DFT results

Hg3Te2At2 (R-3m)
functional: r2SCAN+rVV10
unit cell volume (hexagonal axes, 21 atoms): 787.5 Å³